Computed values

* GeV4S8 (F-43m): r²SCAN+U and PBEsol+U wavenumber of the most intense infrared band 338 1/cm, IR intensity of the most intense mode 445 km/mol, sum of infrared (IR) band intensities 2606 km/mol, frequency of the highest polar LO mode 419 1/cm
* YAg2SnS4 (#119): r2SCAN meta-GGA imaginary part of the interband dielectric function at 0.5 eV 0.43, imaginary part of the interband dielectric function at 0.75 eV 2.9, imaginary part of the interband dielectric function at 1 eV 3.7, imaginary part of the interband dielectric function at 1.25 eV 1.7, imaginary part of the interband dielectric function at 1.5 eV 1.8, imaginary part of the interband dielectric function at 2 eV 2.4
* Na4LiAt5 (R-3m): r²SCAN + SOC spin splitting of the valence band 0.00 meV, valence-band spin-splitting coefficient α 0.00 eV Å, conduction-band spin splitting Δ_c 0.00 meV, conduction-band spin-splitting coefficient α 0.00 eV Å
* antiperovskite Sc3InN (#221): r2SCAN meta-GGA formation energy from the elements -1.3 eV per atom
* R-3m Bi(01-12) on Fddd RuGa2(010), fit 2: r²SCAN+rVV10 (remark: this method failed a lab check: work of separation) work per unit area to separate the interface into two free surfaces 1.68 J m-2
* YSc2Rh (#63): r2SCAN meta-GGA electric field gradient V_zz at Y 5.32 ×10²¹ V/m², (V_xx − V_yy)/V_zz at the Y site 0.15, electric field gradient V_zz at Sc 0.39 ×10²¹ V/m², (V_xx − V_yy)/V_zz at the Sc site 0.72, Sc NQCC (absolute value) 2.10 MHz, highest zero-field quadrupole resonance frequency of the Sc nuclei 0.424 MHz
* Cs3PaU2O9 (#164): r2SCAN meta-GGA energy above the convex hull 2 meV/atom, atomization energy per atom 6.16 eV per atom, ρ 8.12 g/cm^3, heat of formation with spin-orbit effects included -3.193 eV per atom
* CaCu6Ga2 (#123): r2SCAN meta-GGA imaginary part of the interband dielectric function at 3 eV 5.8, imaginary part of the interband dielectric function at 5 eV 5.6
* rock-salt VC (Fm-3m), +3.38% shear strain between [110] and [001]: DFT (PBEsol) (remark: without LO-TO splitting) highest optical phonon frequency at Γ 573 1/cm
* Tl3(SO4)F (#215): r²SCAN shifted to the HSE06 gap photon energy at which the direct absorption coefficient reaches 10 μm⁻¹ 4.45 eV, 589 nm absorption coefficient due to k-conserving transitions 0.00 per μm, ideal solar cell efficiency for a 0.5 μm thick absorber with direct absorption only 0.0 %
* PdPt14Al (#38): r2SCAN meta-GGA NN Pt–Al separation 2.72 Å, Pt–Pt nearest-neighbor distance 2.73 Å, NN Pd–Pt separation 2.74 Å
* Ta6Mo (#139): r2SCAN meta-GGA shear modulus G 61.4 GPa, elastic modulus (E) 168 GPa, lateral contraction ratio ν 0.37, ρ 15.9 g/cm^3, bulk modulus −V(∂P/∂V) 211 GPa, A_U 0.01